First-principles data

Cs2Pb2Te2Se [C2/m] by r2SCAN+rVV10 -> calculated direct band gap with SOC 0.95 eV
zinc blende GaSb by r2SCAN+rVV10 -> calculated direct band gap with SOC 0.30 eV; vs measured: band gap = 0.75 eV (zincblende, 300 K)
BiScV$_{2}$O$_{8}$ [P$\bar{3}$m1] by r2SCAN -> calculated direct band gap with SOC 2.79 eV
Bi$_{6}$ZnO$_{7}$(PO$_{4}$)$_{2}$ [C2] by r2SCAN -> calculated direct band gap with SOC 2.91 eV
Tl$_{5}$GaI$_{6}$ [C2/m] by r2SCAN+rVV10 -> calculated direct band gap with SOC 1.79 eV
WF6 [Pnma] by r2SCAN+rVV10 -> calculated direct band gap with SOC 5.44 eV
CaSb$_{2}$F$_{8}$ [C2/m] by r2SCAN+rVV10 -> calculated direct band gap with SOC 5.08 eV
Ba$_{3}$SbBO$_{3}$ [P6$_{3}$/mmc] by r2SCAN+rVV10 -> calculated direct band gap with SOC 1.92 eV
Ag$_{2}$SnTeSe$_{2}$ [Cmc2$_{1}$] by r2SCAN+rVV10 -> calculated direct band gap with SOC 0.15 eV